Calculated properties

GGA-PBEsol run on Ti2Cr2CN3 in Cmm2, +1.5% uniaxial strain along [001] finished: calculated bandgap energy = 0.00 eV
PBEsol+SOC run on IrRbCsCl4Br2 in I-4m2 (remark: doubtful) finished: calculated bandgap energy = 0.00 eV
LDA run on Bi2AgCa in P4/nmm finished: calculated bandgap energy = 0.00 eV
HSE run on Tl6SeO12 in R-3 finished: calculated bandgap energy = 0.75 eV